First-principles data

Compound & Symmetry & Case & Functional & Sommerfeld coefficient γ [mJ/(mol K²)] \\
\hline
CoNi5 & C2/m & - & PBEsol+DMFT & 139.80 \\
AlFeMn & No. 107 & - & PBEsol+DMFT & 10.476 \\
Fe$_2$HfB$_2$ & No. 139 & -0.75% biaxial strain in the (001) plane & PBEsol+DMFT & 29.160 \\
CuRuNbHf & No. 47 & - & PBEsol+DMFT & 6.732 \\
V$_2$TiC$_2$ & No. 166 & - & PBEsol+DMFT & 5.125 \\
AlCoIrZr & No. 216 & -1.2% biaxial strain in the (001) plane & PBEsol+DMFT & 20.052 \\
Ti$_4$N & No. 65 & - & PBEsol+DMFT & 8.745 \\
VRh & P4/mmm & at 12 GPa & PBEsol+DMFT & 6.732 \\